First-principles data

## NaHf2(AsO4)3 in R-3c
r2SCAN meta-GGA results
energy above hull: 0.0 meV/atom
cohesive energy: 5.43 eV/atom
density: 4.76 g/cm³
formation energy with spin-orbit coupling: -2.290 eV/atom

## Li3Na3Po2Te in Imm2, No. 44, uniaxial [001] strain of +2.25%, laterally clamped
DFT (PBEsol) results
lowest optical phonon at the zone centre (negative if imaginary): 40.72 cm⁻¹
mean electronic relative permittivity: 5.215
long-wavelength refractive index (mean over directions): 2.284